CaCdHf2O6 (No. 31)
functional: r2SCAN
volume of the unit cell: 251.4 Å³
number of atoms in the cell: 20

rock-salt TiC (Fm-3m)
functional: PBE
unit-cell volume (8 atoms): 81.50 Å³
volume per atom: 10.19 Å³

CsCuScF6 (Imma)
functional: r2SCAN
conventional cell volume: 596.2 Å³
number of atoms in the cell: 36
volume per atom: 16.56 Å³

NaLiO (F-43m)
functional: MACE-MPA-0+D3(BJ) (machine-learned potential)
unit-cell volume: 133.8 Å³
number of atoms in the cell: 12

HfZrN2 (No. 187)
functional: PBE
unit cell volume: 143.2 Å³
number of formula units Z: 3

SrLaScSiO6 (F-43m)
functional: r2SCAN
volume of the conventional unit cell: 457.6 Å³
number of formula units Z: 4
volume per atom: 11.44 Å³

Rb2MgCl2I2 (I4/mmm)
functional: r2SCAN
unit-cell volume: 477.8 Å³
number of atoms in the cell: 14

AgGeI3 (P3m1)
functional: r²SCAN+rVV10
unit cell volume (Z = 1): 175.9 Å³

ZnCdS2 (No. 115)
functional: PBEsol
conventional cell volume: 87.08 Å³
number of formula units Z: 1

cubic BAs (F-43m)
functional: PBEsol
unit cell volume (Z = 4): 109.1 Å³
volume per atom: 13.63 Å³

Mg2CuGaSe4 (No. 40)
functional: PET-MAD-S 1.6 (machine-learned potential)
cell volume: 771.8 Å³
number of formula units Z: 4
volume per atom: 24.12 Å³

SnWO5 (No. 38)
functional: r2SCAN
unit cell volume (Z = 2): 194.9 Å³
volume per atom: 13.92 Å³

AgBiO2 (No. 12)
functional: SevenNet-l3i5 (machine-learned potential)
unit cell volume: 306.7 Å³
number of formula units Z: 4

Ba2Nb2Se2OF2 (No. 139)
functional: MACE-MPA-0 (machine-learned potential)
volume of the unit cell: 362.0 Å³
number of atoms in the cell: 18

La7ReBr12 (R-3)
functional: r²SCAN+rVV10
cell volume V (hexagonal axes, Z = 12): 8621 Å³

SiGeBi6O14 (C2)
functional: SevenNet-l3i5 (machine-learned potential)
unit cell volume: 608.3 Å³
number of formula units Z: 2

Ti3CN (No. 148)
functional: PBE
unit-cell volume (hexagonal axes): 350.7 Å³
number of atoms in the cell: 30

Cs2NdScTe4 (No. 51)
functional: r2SCAN
volume of the unit cell: 627.4 Å³
number of atoms in the cell: 16
volume per atom: 39.21 Å³

VAg3 (No. 221)
functional: PBE
unit cell volume: 70.45 Å³
number of atoms in the cell: 4
volume per atom: 17.61 Å³

CuMgVO4 (Cmcm)
functional: r²SCAN+U
cell volume: 309.4 Å³
number of atoms in the cell: 28

Mn2Rh (No. 63)
functional: r2SCAN
volume of the conventional unit cell (Z = 4): 167.8 Å³
volume per atom: 13.98 Å³

Ti4Cu (No. 139)
functional: PBEsol
unit-cell volume (10 atoms): 155.2 Å³

Zr3Sc3Ru2Pd4 (No. 139)
functional: r²SCAN+SOC
unit cell volume: 426.4 Å³
number of atoms in the cell: 24

UIrSn2 (No. 71)
functional: PET-OMat-S (machine-learned potential)
unit cell volume (Z = 8): 744.8 Å³

NbRu2Ti (No. 225)
functional: vdW-DF-cx
cell volume: 239.7 Å³
number of formula units Z: 4
volume per atom: 14.98 Å³

ordered Si0.5Sn0.5 (No. 164)
functional: PET-OMAD-S (machine-learned potential)
conventional cell volume (8 atoms): 215.0 Å³
volume per atom: 26.87 Å³

Li2SnMg2Te4 (No. 12)
functional: PBEsol
volume of the unit cell: 528.7 Å³
number of formula units Z: 2

KNa2BN2 (No. 139)
functional: r²SCAN+rVV10
unit cell volume (12 atoms): 179.3 Å³

Au3Cu3Sn2 (No. 187)
functional: PBE
cell volume V (Z = 1): 140.9 Å³

Al2TeS2 (No. 36)
functional: r²SCAN+rVV10
unit cell volume (Z = 4): 505.8 Å³

Li2AgAl (No. 216)
functional: rev-vdW-DF2
volume of the conventional unit cell (Z = 4): 250.1 Å³

Mn3InC (No. 221)
functional: PBE
remark: doubtful
conventional cell volume (5 atoms): 65.78 Å³